Computed values

At the PBEsol level, Zn3PtBa [Cmc21] shows a cell volume (Z = 4) of 419.9 Å³ and a volume per atom of 20.99 Å³. At the PET-OMat-S (machine-learned potential) level, Al2GaTi [I4/mmm] shows a cell volume of 127.4 Å³ and a number of atoms in the cell of 8. According to BLYP, Nb3Se5Cl7 [P21/m] (remark: it relaxed far from the starting structure) has a cell volume (30 atoms) of 2240 Å³. According to r2SCAN, In3ZrSc12 [P4/mmm] has a cell volume (Z = 1) of 375.5 Å³. At the MACE-MPA-0+D3(BJ) (machine-learned potential) level, Au2CaGeS2Se2 [C2] shows a cell volume of 390.5 Å³, a number of atoms in the cell of 16 and a volume per atom of 24.40 Å³. At the r2SCAN level, Ca2Pb (dicalcium plumbide) [Pnma] shows a cell volume of 391.2 Å³ and a number of atoms in the cell of 12. According to PBEsol, ordered AmOBr0.5Cl0.5 [P4mm] has a cell volume of 109.4 Å³ and a number of atoms in the cell of 6. At the r2SCAN level, GaRhSc [Pnma] shows a cell volume of 203.2 Å³, a number of formula units Z of 4 and a volume per atom of 16.93 Å³.